orthorhombic BiTaO$_4$ (bismuth tantalate) (Pnna), oxygen monovacancy, site 8e at 0.14 0.7 0.01, in the growth that favours it most by r2SCAN with HSE06 band edges (remark: further charges may be stable) → defect formation energy ΔH$_D$,q (q = +2, E$_F$ = E$_V$) -4.00 eV, defect formation energy ΔH$_D$,q (q = +1, E$_F$ = E$_V$) -0.10 eV, defect formation energy ΔH$_D$,q (q = 0, E$_F$ = E$_V$) 3.37 eV, defect formation energy ΔH$_D$,q (q = -1, E$_F$ = E$_V$) 6.89 eV, defect formation energy ΔH$_D$,q (q = -2, E$_F$ = E$_V$) 10.07 eV
cubic hafnium pyrovanadate (Pa-3), hydrogen interstitial defect, in the growth that favours it most by r2SCAN with HSE06 band edges → defect formation energy ΔH$_D$,q (q = +1, E$_F$ = E$_V$) -2.38 eV, defect formation energy ΔH$_D$,q (q = 0, E$_F$ = E$_V$) 0.96 eV, defect formation energy ΔH$_D$,q (q = -1, E$_F$ = E$_V$) 5.88 eV
CaSi(BO3)2 (R-3), B on Si's site, in the growth that favours it most by r2SCAN with HSE06 band edges (remark: further charges may be stable) → defect formation energy ΔH$_D$,q (q = +3, E$_F$ = E$_V$) -0.39 eV, defect formation energy ΔH$_D$,q (q = +2, E$_F$ = E$_V$) 0.12 eV, defect formation energy ΔH$_D$,q (q = +1, E$_F$ = E$_V$) 1.68 eV, defect formation energy ΔH$_D$,q (q = 0, E$_F$ = E$_V$) 3.92 eV, defect formation energy ΔH$_D$,q (q = -1, E$_F$ = E$_V$) 5.98 eV
K2AgSb (Cmcm), Sn on Sb's site, in the growth that favours it most by r2SCAN+rVV10 with HSE06 band edges → defect formation energy ΔH$_D$,q (q = +1, E$_F$ = E$_V$) 0.49 eV, defect formation energy ΔH$_D$,q (q = 0, E$_F$ = E$_V$) 0.62 eV, defect formation energy ΔH$_D$,q (q = -1, E$_F$ = E$_V$) 1.65 eV